First-principles data

Calculations on zinc-blende Si0.5Ge0.5 with MS2 yield a cell volume V (8 atoms) of 171.4 Å³ and a volume per atom of 21.42 Å³.

With LDA, we obtain for Fe4ZrMg (F-43m, #216) a unit cell volume (24 atoms) of 304.0 Å³.

Calculations on MgAgLiSiSe3Te (P1, #1) with r2SCAN yield a unit cell volume of 206.0 Å³ and a number of formula units Z of 1.

Calculations on CdAuSc (P4/mmm, #123) with optB88-vdW yield a conventional cell volume of 118.5 Å³ and a number of formula units Z of 2.